Calculated properties

Task: estimate the r²SCAN+rVV10 result for GaSiS3 (space group P-31m).
Answer: heat capacity C_v at 50 K 21.0 J/(mol K), heat capacity C_v at 100 K 56.0 J/(mol K), heat capacity C_v at 200 K 92.5 J/(mol K), heat capacity C_v at 298 K 107.0 J/(mol K), heat capacity C_v at 600 K 119.5 J/(mol K) and heat capacity C_v at 1000 K 123.0 J/(mol K)

Task: estimate the DFT (r2SCAN) result for Gd4B3C4 (space group P2/m).
Answer: E_hull 5 meV per atom, cohesive energy 6.44 eV/atom, DOS at E_F 0.16 per eV per atom, unrenormalized Sommerfeld coefficient γ_0 4.3 mJ/(mol K²) and ρ_calc 7.43 g/cm³

Q: What does DFT (r2SCAN) give for Li2OHI (space group Pnma)?
A: The heat capacity C_v at 50 K is 26.5 J/(mol K), the heat capacity C_v at 100 K is 45.0 J/(mol K), the heat capacity C_v at 200 K is 73.5 J/(mol K), the heat capacity C_v at 298 K is 90.0 J/(mol K), the heat capacity C_v at 600 K is 108.0 J/(mol K) and the heat capacity C_v at 1000 K is 114.5 J/(mol K).

Task: estimate the r²SCAN+U result for CoAs2O4 (space group P42/m).
Answer: heat capacity C_v at 50 K 25.9 J/(mol K), heat capacity C_v at 100 K 61.6 J/(mol K), heat capacity C_v at 200 K 109.9 J/(mol K), heat capacity C_v at 298 K 135.8 J/(mol K), heat capacity C_v at 600 K 162.4 J/(mol K) and heat capacity C_v at 1000 K 170.1 J/(mol K)

Task: estimate the PBEsol+DMFT result for NiGdAs (space group P63/mmc) (on the lattice of LaNiAs).
Answer: electronic specific-heat coefficient γ 3.372 mJ/(mol K²)

Task: estimate the r²SCAN+U result for VSnMg2O6 (space group P1).
Answer: heat capacity C_v at 50 K 13 J/(mol K), heat capacity C_v at 100 K 55 J/(mol K), heat capacity C_v at 200 K 139 J/(mol K), heat capacity C_v at 298 K 184 J/(mol K), heat capacity C_v at 600 K 230 J/(mol K) and heat capacity C_v at 1000 K 242 J/(mol K)

Task: estimate the r²SCAN+U+rVV10 result for HgCu2Cs3Cl9 (space group P-3m1).
Answer: E_hull 53 meV per atom, DOS at E_F 0.25 per eV per atom, unrenormalized Sommerfeld coefficient γ_0 8.8 mJ/(mol K²), ρ_calc 4.59 g/cm³ and formation energy per atom including spin-orbit coupling -1.384 eV/atom

Task: estimate the PBEsol+DMFT result for Ni2W (space group Immm).
Answer: electronic specific-heat coefficient γ 4.887 mJ/(mol K²)